Computed values

Compound; Symmetry; Case; Method; Remark; Result
Fe3NiSi; R-3m; double counting: fixed, bands: r2scan, kelvin: 600; r2SCAN+DMFT at 600 K with a fixed double counting, paramagnetic; -; "DMFT spectral gap in the paramagnetic state 0.0 eV; largest PM-state long-lived site magnetic moment along one axis calculated with DMFT 2.29 μB; largest equal-time local moment ⟨m_z²⟩^(1/2) from dynamical mean-field theory (DMFT) 2.57 μB"
MnNTi; P4/nmm; double counting: fixed, bands: r2scan, kelvin: 600; r2SCAN+DMFT at 600 K with a fixed double counting, paramagnetic; -; "DMFT spectral gap in the paramagnetic state 0.0 eV; largest PM-state long-lived site magnetic moment along one axis calculated with DMFT 3.06 μB; largest equal-time local moment ⟨m_z²⟩^(1/2) from dynamical mean-field theory (DMFT) 3.39 μB"
Fe3Ge2; R-3m; -; r2SCAN+DMFT at 600 K with a fixed double counting, paramagnetic; -; "DMFT spectral gap in the paramagnetic state 0.0 eV; largest equal-time local moment ⟨m_z²⟩^(1/2) from dynamical mean-field theory (DMFT) 2.10 μB; largest PM-state long-lived site magnetic moment along one axis calculated with DMFT 1.30 μB"
Sc4Fe4Ge7; I4/mmm; u: 7.6, double counting: fixed, bands: pbesol, kelvin: 600; PBEsol+DMFT at 600 K with U = 7.6 eV and a fixed double counting, paramagnetic; -; "DMFT spectral gap in the paramagnetic state 0.0 eV; mass enhancement m*/m from DFT+DMFT 2.23; coefficient of the T-linear electronic heat capacity per formula unit in DMFT 105.2 mJ/(mol K²); largest PM-state long-lived site magnetic moment along one axis calculated with DMFT 0.99 μB; largest equal-time local moment ⟨m_z²⟩^(1/2) from dynamical mean-field theory (DMFT) 1.98 μB"
VO (vanadium monoxide); Pmmn; double counting: following, bands: pbesol, kelvin: 600; PBEsol+DMFT at 600 K, paramagnetic; -; "DMFT spectral gap in the paramagnetic state 2.2 eV; largest PM-state long-lived site magnetic moment along one axis calculated with DMFT 2.86 μB; largest equal-time local moment ⟨m_z²⟩^(1/2) from dynamical mean-field theory (DMFT) 2.94 μB"
Co2Si3; Pcca; -; PBEsol+DMFT at 600 K with a fixed double counting, paramagnetic; -; "DMFT spectral gap in the paramagnetic state 0.0 eV; mass enhancement m*/m from DFT+DMFT 1.22; coefficient of the T-linear electronic heat capacity per formula unit in DMFT 6.9 mJ/(mol K²); instantaneous local moment (DFT+DMFT) 1.325 μB; long-time μ_loc (DMFT) 0.10 μB"
Ga2Mn9SiTi6; P-3m1; double counting: fixed, bands: r2scan, kelvin: 600; r2SCAN+DMFT at 600 K with a fixed double counting, paramagnetic; -; DMFT spectral gap in the paramagnetic state 0.0 eV
O3PbV; P4mm; double counting: following, kelvin: 300; PBEsol+DMFT at 300 K, paramagnetic; -; "DMFT spectral gap in the paramagnetic state 0.5 eV; largest PM-state long-lived site magnetic moment along one axis calculated with DMFT 1.01 μB; largest equal-time local moment ⟨m_z²⟩^(1/2) from dynamical mean-field theory (DMFT) 1.57 μB"
Co2Al; Pnma; double counting: fixed, bands: r2scan, kelvin: 600; r2SCAN+DMFT at 600 K with a fixed double counting, paramagnetic; -; "DMFT spectral gap in the paramagnetic state 0.0 eV; largest PM-state long-lived site magnetic moment along one axis calculated with DMFT 0.35 μB; largest equal-time local moment ⟨m_z²⟩^(1/2) from dynamical mean-field theory (DMFT) 1.43 μB"
HfIrZn; Pnma; double counting: fixed, bands: r2scan, kelvin: 600; r2SCAN+DMFT at 600 K with a fixed double counting, paramagnetic; -; "DMFT spectral gap in the paramagnetic state 0.0 eV; mass enhancement m*/m from DFT+DMFT 1.01; coefficient of the T-linear electronic heat capacity per formula unit in DMFT 2.4 mJ/(mol K²); long-time μ_loc (DMFT) 0.02 μB; instantaneous local moment (DFT+DMFT) 1.218 μB"
Cu12GeS16V4; R3m; double counting: fixed, bands: r2scan, kelvin: 600; r2SCAN+DMFT at 600 K with a fixed double counting, paramagnetic; -; "DMFT spectral gap in the paramagnetic state 0.0 eV; mass enhancement m*/m from DFT+DMFT 1.26; coefficient of the T-linear electronic heat capacity per formula unit in DMFT 79.1 mJ/(mol K²); largest PM-state long-lived site magnetic moment along one axis calculated with DMFT 0.64 μB; largest equal-time local moment ⟨m_z²⟩^(1/2) from dynamical mean-field theory (DMFT) 1.84 μB"
CuCr2O4; I41/amd; double counting: fixed, bands: pbesol, kelvin: 600; PBEsol+DMFT at 600 K with a fixed double counting, paramagnetic; perhaps too narrow; DMFT spectral gap in the paramagnetic state 0.88 eV
PtTc3Ti4; Pmmm; -; r2SCAN+DMFT at 600 K with a fixed double counting, paramagnetic; -; "DMFT spectral gap in the paramagnetic state 0.0 eV; mass enhancement m*/m from DFT+DMFT 1.09; coefficient of the T-linear electronic heat capacity per formula unit in DMFT 8.5 mJ/(mol K²); instantaneous local moment (DFT+DMFT) 1.613 μB; long-time μ_loc (DMFT) 0.05 μB"
MnP4Si2; Cm; double counting: fixed, bands: pbesol, kelvin: 600; PBEsol+DMFT at 600 K with a fixed double counting, paramagnetic; -; "DMFT spectral gap in the paramagnetic state 0.0 eV; mass enhancement m*/m from DFT+DMFT 2.03; coefficient of the T-linear electronic heat capacity per formula unit in DMFT 30.4 mJ/(mol K²); largest PM-state long-lived site magnetic moment along one axis calculated with DMFT 0.98 μB; largest equal-time local moment ⟨m_z²⟩^(1/2) from dynamical mean-field theory (DMFT) 2.00 μB"
CrNiS4Ti; Cm; double counting: fixed, bands: pbesol, kelvin: 600; PBEsol+DMFT at 600 K with a fixed double counting, paramagnetic; -; "DMFT spectral gap in the paramagnetic state 0.0 eV; largest PM-state long-lived site magnetic moment along one axis calculated with DMFT 2.99 μB; largest equal-time local moment ⟨m_z²⟩^(1/2) from dynamical mean-field theory (DMFT) 3.26 μB"
D019 Co3Pt; P6_3/mmc; double counting: fixed, kelvin: 600; PBEsol+DMFT at 600 K with a fixed double counting, paramagnetic; -; "DMFT spectral gap in the paramagnetic state 0.0 eV; mass enhancement m*/m from DFT+DMFT 2.30; coefficient of the T-linear electronic heat capacity per formula unit in DMFT 75.3 mJ/(mol K²); largest PM-state long-lived site magnetic moment along one axis calculated with DMFT 1.00 μB; largest equal-time local moment ⟨m_z²⟩^(1/2) from dynamical mean-field theory (DMFT) 1.69 μB"